When Ti2VCoZnSi in No. 63 is calculated with DFT (r2SCAN), the density is 5.95 g/cm^3, the energy above the convex hull of competing phases is 87 meV per atom, the E_coh is 4.60 eV/atom and the DOS(EF) is 0.55 per eV per atom.
We ran DFT (r2SCAN) on Y3CSe in No. 15 and found that its Se-site Vzz is 1.49 ×10²¹ V/m² and its EFG asymmetry (Se) is 0.32.
When ordered YAgTe0.5Se1.5 in No. 8 is calculated with HSE06 + SOC, the intrinsic carrier concentration at 900 K is 4e+15 cm⁻³.
When Cl on the S site in Se2S in No. 5 (in the growth that favours it most) is calculated with r2SCAN+rVV10 with HSE06 band edges, the formation energy E_f of the defect with charge +1 for a Fermi level at the top of the valence band is 0.83 eV, the formation energy E_f of the defect with charge 0 for a Fermi level at the top of the valence band is 1.33 eV and the formation energy E_f of the defect with charge -1 for a Fermi level at the top of the valence band is 2.51 eV.